First-principles data

Crystal & Space group & System & Method & Result \\
\hline
alpha-Ta5Si3 & I4/mcm & (110) surface, ending in half a plane of Si over 2 Ta & DFT-r2SCAN & outer atoms move out from slab middle (Si) -0.07 Å \\
ZnNbO3F & C2/m & (100) surface, ending in O over Zn & DFT-r2SCAN & outer atoms move out from slab middle (O) -0.03 Å \\
beta-B2O3 & Cmc21 & (100) surface, ending in O over B & DFT-r2SCAN & outer atoms move out from slab middle (O) 0.07 Å \\
Ti3P-type Ta$_3$Ge(001) & - & top layer Ta (out of TaGe), then Ge (out of TaGe) and Ta & DFT-r2SCAN & outer atoms move out from slab middle (Ta) -0.40 Å \\
Zr$_2$Fe$_3$Si(10-12) & P6$_3$/mmc & top layer Zr, then 2 Fe, Zr and Fe & DFT-r2SCAN & outer atoms move out from slab middle (Zr) -0.22 Å \\
Ba$_2$MnPd$_3$Sb$_4$(112) & P-4m2 & top layer PdSb, then Ba$_2$MnPdSb$_2$ & r2SCAN+rVV10 & outer atoms move out from slab middle (Sb) -0.14 Å; outer atoms move out from slab middle (Pd) -0.39 Å \\
rhombohedral YOF(10-11) & - & top layer F, then Y & DFT-r2SCAN & outer atoms move out from slab middle (F) 0.02 Å \\
Y$_9$Al$_3$O$_2$(0001) & P-3m1 & top layer Y$_3$Al, then O & DFT-r2SCAN & outer atoms move out from slab middle (Y) 0.06 Å; outer atoms move out from slab middle (Al) -0.19 Å \\
TiBi$_2$(010) & Fddd & top layer Bi, then Ti$_2$Bi$_2$ & DFT-r2SCAN & outer atoms move out from slab middle (Bi) 0.02 Å \\
cubic CdTe(100) & - & top layer a half-occupied layer of Cd, then Te & r2SCAN+rVV10 & outer atoms move out from slab middle (Cd) -1.51 Å \\
Heusler Rh$_2$MnSn(111) & - & top layer a half-occupied layer of Mn, then Rh & DFT-r2SCAN & outer atoms move out from slab middle (Mn) -0.17 Å \\
B1 ScS(111) & - & top layer a half-occupied layer of S, then Sc & DFT-r2SCAN & outer atoms move out from slab middle (S) -0.07 Å \\